Calculated properties

Ag2 Ga1 Sr1 in No. 166 / HSE06 hybrid DFT / unit-cell volume (hexagonal axes, 12 atoms): 300.8 Å³
nickel diphosphide in No. 58 / r2SCAN meta-GGA / unit-cell volume (6 atoms): 82.32 Å³
Ba2 Ca1 in No. 62 / r2SCAN meta-GGA / unit-cell volume (Z = 4): 688.2 Å³
Al1 Bi2 O6 Ti1 in No. 123 / DFT (PBE) / unit-cell volume (10 atoms): 117.9 Å³
Na1 O6 Sc1 Se2 in No. 62 / r2SCAN meta-GGA / unit-cell volume: 573.4 Å³ / number of formula units Z: 4 / volume per atom: 14.33 Å³
Ge2 La3 Zn4 in No. 12 / r2SCAN meta-GGA / unit-cell volume: 418.3 Å³ / number of atoms in the cell: 18
As1 Ca4 K4 P3 in No. 107 / MACE-MPA-0 (machine-learned potential) / unit-cell volume: 752.7 Å³ / number of formula units Z: 2
Cd1 P4 Sb4 Zn3 in No. 1 / SG4 / unit-cell volume: 272.0 Å³ / number of formula units Z: 1
Bi2O3 in R-3c / r2SCAN meta-GGA (remark: doubtful) / unit-cell volume (hexagonal axes, 30 atoms): 484.8 Å³
C14 MgZn2 / DFT-LDA / unit-cell volume (12 atoms): 182.0 Å³ / volume per atom: 15.17 Å³
Co2 Fe9 Mn1 in No. 123 / HSE06 hybrid DFT (remark: doubtful: the cell isn't fully relaxed) / unit-cell volume (Z = 1): 153.1 Å³ / volume per atom: 12.76 Å³
Ta2FeCAs in Cmcm / r2SCAN meta-GGA / unit-cell volume (20 atoms): 275.0 Å³
Au2 Mg3 Ni1 in No. 123 / PET-OMat-S (machine-learned potential) / unit-cell volume (Z = 1): 100.0 Å³ / volume per atom: 16.67 Å³
F3 Rb1 Sn1 in No. 11 / r2SCAN meta-GGA / unit-cell volume: 217.1 Å³ / number of formula units Z: 2 / volume per atom: 21.71 Å³
Sb1 Sc1 Te3 in No. 10 / r2SCAN+D3(BJ)-ATM / unit-cell volume (Z = 2): 317.2 Å³ / volume per atom: 31.72 Å³
KNa2Cu2AgP2 in C2/m / r2SCAN meta-GGA / unit-cell volume (16 atoms): 329.1 Å³
Sb4 Si1 Sn1 Zn2 in No. 82 / r2SCAN meta-GGA / unit-cell volume (16 atoms): 471.5 Å³
YAgSe2 in P-421m / MACE-MPA-0 (machine-learned potential) / unit-cell volume (Z = 2): 200.1 Å³ / volume per atom: 25.01 Å³
ThMn2AsN in Cmcm / r2SCAN+rVV10 / unit-cell volume: 357.8 Å³ / number of atoms in the cell: 20
LaRhO3 in Pnma / r2SCAN meta-GGA / unit-cell volume: 250.8 Å³ / number of formula units Z: 4 / volume per atom: 12.54 Å³
manganese in No. 229 / DFT-LDA / unit-cell volume: 20.29 Å³ / number of atoms in the cell: 2
Nb1 Pt1 Se4 in No. 10 / rVV10 / unit-cell volume: 139.7 Å³ / number of atoms in the cell: 6
Li2MgI4 in Cmmm / LAK / unit-cell volume: 447.9 Å³ / number of atoms in the cell: 14
As1 La2 Te1 in No. 166 / r2SCAN+SOC / unit-cell volume (hexagonal axes, 12 atoms): 383.6 Å³
Ge1 Hg1 Li2 Te4 in No. 121 / SevenNet-0 (machine-learned potential) / unit-cell volume (16 atoms): 508.7 Å³ / volume per atom: 31.80 Å³
Hg3 Mg1 Ni1 Rh1 in No. 12 / HSE06 hybrid DFT / unit-cell volume: 240.6 Å³ / number of atoms in the cell: 12
mercurous sulfate in No. 51 / r2SCAN+D4 / unit-cell volume (14 atoms): 232.1 Å³ / volume per atom: 16.58 Å³
Cl1 F5 Sn1 Tl2 in No. 107 / r2SCAN+rVV10 / unit-cell volume: 341.6 Å³ / number of atoms in the cell: 18
Hf1 N4 Ti3 in No. 221 / r2SCAN+D3(BJ) / unit-cell volume: 79.96 Å³ / number of atoms in the cell: 8
InGaAl2N3As in Pm / OFR2 / unit-cell volume: 114.2 Å³ / number of formula units Z: 1
Al2 I2 La3 in No. 12 / r2SCAN+rVV10 / unit-cell volume: 909.2 Å³ / number of formula units Z: 4
C1 Te1 V2 in No. 194 / DFT (PBEsol) / unit-cell volume: 107.2 Å³ / number of atoms in the cell: 8